First-principles data

At the r2SCAN level, monoclinic Ti5Pd2NiSi8 (Pm, no. 6) (biaxially strained by +1% in the (001) plane) shows a volume of 14.5 Å³ per atom.
At the r2SCAN level, hexagonal TiPtSi (P6_3mc, no. 186) shows a volume of 15.4 Å³ per atom.
According to r²SCAN+U, a configurationally random alloy of YVxCo1−xO3 (x = 0.75) (Pnma, no. 62) has a volume of 11.2 Å³ per atom.
According to r²SCAN+rVV10, orthorhombic Ba3Bi2F (Cmcm, no. 63) has a volume of 35.6 Å³ per atom.
At the r2SCAN level, tetragonal MgAg2Sn (P4/mmm, no. 123) shows a volume of 19.4 Å³ per atom.
According to LDA, HfCo2ZnGe2 (P-3m1) has a volume of 13.4 Å³ per atom.
At the PET-OMAD-S (machine-learned potential) level, orthorhombic Rb2P3N3 (Fmmm, no. 69) shows a volume of 23.8 Å³ per atom.
At the r²SCAN+rVV10 level, orthorhombic NiAu2Cu (Pmmm, no. 47) shows a volume of 14.0 Å³ per atom.
At the PBEsol level, tetragonal Y2NbVO8 (I-4m2, no. 119) (biaxially strained by -0.5% in the (110) plane) shows a volume of 13.6 Å³ per atom.
According to r²SCAN+U, CuZnNiO3 (Cm) has a volume of 10.4 Å³ per atom.
According to r²SCAN+SOC, Ba6NaCd2In3 (Immm) has a volume of 39.3 Å³ per atom.
At the r2SCAN level, rhombohedral Nd2Co3Ga (R-3m, no. 166) shows a volume of 17.8 Å³ per atom.